DFT results

We ran MACE-MPA-0 (machine-learned potential) on InMgNiSc2 [Cmcm] and found that its G_H is 29.96 GPa, its Young's modulus E in the Hill approximation is 77.23 GPa, its frequency of the highest optical mode at Γ in the computed cell is 232.0 cm^-1, its Voigt-Reuss-Hill Poisson ratio ν_VRH is 0.289, its aggregate compressional wave velocity V_P is 4.603 km/s and its aggregate shear-wave velocity V_S is 2.508 km/s.
When Li2VO(P2O7) [P21/c] is calculated with r2SCAN+U, the VB1–VB2 splitting in the spin channel of the VBM is 0.00 eV.
When IrNiY6 [Pmc21] is calculated with r²SCAN, the shortest Y–Ir distance is 2.72 angstrom and the shortest Y–Ni distance is 2.74 angstrom.
We ran HSE on ordered Sn0.75Ge0.25Te [Fmmm] (remark: doubtful: it includes the strain energy of another functional's geometry) and found that its total-energy difference E − E(ordered P2/c) is 2.512 meV/atom.